Computed values

Compound & Symmetry & Case & Functional & Remark & Theoretical E_gap [eV] \\
\hline
CuPtTaO6 & P42nm & - & DFT-r2SCAN & - & 0.32 \\
Ge2ON2 & Cc & - & DFT-HSE06 & - & 4.25 \\
CrCo2Ge & Fm-3m & (110) in-plane biaxial strain of -3% & MS2 & - & 0.00 \\
C21H15N3O & P-1 & - & DFT-HSE06 & - & 3.02 \\
Cs2InAlSe4 & C2/c & - & DFT-HSE06 & - & 2.85 \\
MgAgCu2 & P4/mmm & - & SCAN & - & 0.00 \\
ScCu14Al & Amm2 & - & DFT-r2SCAN & - & 0.00 \\
Tl2PrPmSe4 & P2/m & - & DFT-HSE06 & 4f levels left out & 1.61 \\